LAK gives SrPd2InSi [P4/nmm, tetragonal] (remark: doubtful: it includes the strain energy of another functional's geometry) an E_form of -0.64 eV atom⁻¹.
DFT-r2SCAN predicts that Ca2Pt4Ga3As [P-4m2, tetragonal] has an E_form of -0.91 eV atom⁻¹.
LAK predicts that LiIr2AuO6 [R3, rhombohedral] (remark: doubtful: it includes the strain energy of another functional's geometry) has an E_form of -0.78 eV atom⁻¹.
DFT-HSE06 predicts that Hf2CrN3 [Immm] has an E_form of -1.39 eV atom⁻¹.
r²SCAN+rVV10 predicts that HgSn2Bi2 [P4/mbm, tetragonal] has an E_form of 0.15 eV atom⁻¹.
r²SCAN+U predicts that CuHgZnF6 [C2/c] has an E_form of -2.01 eV atom⁻¹.
LAK predicts that Hf2ZrTiO2 [C2/m, monoclinic] (remark: doubtful: it includes the strain energy of another functional's geometry) has an E_form of -1.86 eV atom⁻¹.
SOGGA predicts that Pd3SnSe5 [R3] has an E_form of -0.35 eV atom⁻¹.
rSCAN predicts that Cu2TiSnO6 [Pmm2, orthorhombic] (remark: not the ground state; doubtful: it includes the strain energy of another functional's geometry) has an E_form of -1.70 eV atom⁻¹.
PET-MAD-S 1.6+D3(BJ) (machine-learned potential) gives a two-dimensional structure of InSiS3 [P-31m, trigonal] (1 layer) an E_form of -0.75 eV atom⁻¹.
r²SCAN+U predicts that BaNd2NiO5 [Immm] has an E_form of -3.00 eV atom⁻¹.
DFT-r2SCAN predicts that zircon-type ScPO4 has an E_form of -3.16 eV atom⁻¹.
r²SCAN+U predicts that Fr2CeAgBr6 [Fm-3m, cubic] has an E_form of -1.83 eV atom⁻¹.
r²SCAN+rVV10 gives Bi2Mg6Al3SbTe6 [P31m, trigonal] an E_form of -0.67 eV atom⁻¹.
r²SCAN+U gives PuOF [P4/nmm, tetragonal] an E_form of -3.90 eV atom⁻¹.
r²SCAN+rVV10 predicts that Sc3AsSe6 [C2/m, monoclinic] has an E_form of -1.51 eV atom⁻¹.